Calculated properties

Au6CaMg2 (#71) | r2SCAN meta-GGA | L* (CIELAB colour): 87 | a* value: -3 | color parameter b*: 6 | C* (CIELAB color): 7